DFT results

crystal & space group & theory & tensile strain at maximum stress [%] & σ$_{ideal}$ (tension ∥ c) [GPa] \\
\hline
hexagonal UPd2Al3 & P6/mmm & r2SCAN meta-GGA & 24 & 24.33 \\